Q: What does HSE06 hybrid DFT give for interstitial H in HfZr3O8 [P1]?
A: The (+/-) charge transition level above the VBM is 4.00 eV and the (+/-) charge transition level below the CBM is 1.56 eV.

Q: What does HSE06 hybrid DFT give for the (Y_Zr–W_Hf) defect complex in ordered Hf₀.₅Zr₀.₅O₂ [Pc] (ordered alloy)?
A: The (+/0) charge transition level above the VBM is 3.18 eV, the (+/0) charge transition level below the CBM is 2.40 eV, the (0/-) charge transition level above the VBM is 3.69 eV, the (0/-) charge transition level below the CBM is 1.89 eV, the (-/2-) charge transition level above the VBM is 4.96 eV and the (-/2-) charge transition level below the CBM is 0.63 eV.

Task: estimate the r2SCAN+rVV10 with HSE06 band edges result for Y on Sr's site in SrLaSbTe [R3m].
Answer: (+/0) charge transition level above the VBM 0.90 eV and (+/0) charge transition level below the CBM 0.01 eV

Task: estimate the r2SCAN+rVV10 with HSE06 band edges result for Fe on Cu's site in CuIn3P2Te2 [P-4m2].
Answer: (+/0) charge transition level above the VBM 0.69 eV and (+/0) charge transition level below the CBM 0.11 eV